First-principles data

## Sc2SbSe (space group Pnma)
r²SCAN results
net magnetic moment: 0.00 μB/formula unit

## Mn-Zn compound MnZn (space group Pm-3m)
HSE results
remark: other calculations of this phase find no net moment
net magnetic moment: 3.89 μB/formula unit

## CrMnTe2 (chromium manganese telluride) (space group P-3m1)
GGA-PBEsol results
net magnetic moment: 7.05 μB/formula unit

## KRbNiO2 (space group Cmcm)
r²SCAN results
remark: another spin order may be lower
net magnetic moment: 2.0 μB/formula unit

## Zr3TiO8 (space group I-42m)
HSE results
net magnetic moment: 0.00 μB/formula unit

## Cr2FePt9 (space group P4/mmm)
BLYP results
net magnetic moment: 10.04 μB/formula unit

## Eu-Mg compound EuMg5 (space group P6/mmm)
r²SCAN results
remark: another spin order may be lower
net magnetic moment: 7.40 μB/formula unit

## Fe-Pd compound Fe4Pd5 (space group I4/mmm)
HISS results
remark: doubtful: it relaxed to a cell whose proportions differ from the given one's by over 8%
net magnetic moment: 14.84 μB/formula unit

## K2Sr2CuO2(CO3)2 (space group Cmce)
r²SCAN results
net magnetic moment: 0.00 μB/formula unit

## AuInO2F2 (space group P2/m)
optB86b-vdW results
net magnetic moment: 0.00 μB/formula unit

## Ag3V4O12 (silver vanadium oxide) (space group P1)
r2SCAN+U+rVV10 results
remark: the magnetic order is undecided
net magnetic moment: 1.00 μB/formula unit

## Ca3N2 (calcium nitride) (space group P-3m1)
r²SCAN results
net magnetic moment: 0.00 μB/formula unit

## HgPt(CN)2 (space group Aem2)
r2SCAN+rVV10 results
net magnetic moment: 0.00 μB/formula unit

## CsNbO3 (space group Amm2)
r2SCAN+rVV10 results
net magnetic moment: 0.00 μB/formula unit

## La2MnSiO6 (space group P4/mmm)
GGA-PBE results
remark: another spin order may be lower
net magnetic moment: 3.34 μB/formula unit

## NaLi2Bi (space group Fm-3m)
HSEsol results
net magnetic moment: 0.00 μB/formula unit

## VH4O2I2 (space group C2/m)
GGA-PBEsol results
remark: another spin order may be lower
net magnetic moment: 3.00 μB/formula unit

## YFeBC (space group P4/nmm)
r²SCAN results
net magnetic moment: 2.17 μB/formula unit

## Ti6CN (space group P-31c)
r²SCAN results
net magnetic moment: 0.00 μB/formula unit

## D019 Fe3Ge (space group P63/mmc)
r²SCAN results
net magnetic moment: 7.6 μB/formula unit

## MnCoTi2O6 (manganese cobalt titanium oxide) (space group R3)
SCAN results
remark: another spin order may be lower
net magnetic moment: 2.0 μB/formula unit

## Y2P4O13 (space group C2/c)
r²SCAN results
net magnetic moment: 0.00 μB/formula unit

## cubic perovskite RbVF3
r2SCAN+U results
net magnetic moment: 0.00 μB/formula unit

## Eu2MgPBr3 (space group P-3m1)
r2SCAN+rVV10 results
remark: the magnetic order is undecided
net magnetic moment: 0.00 μB/formula unit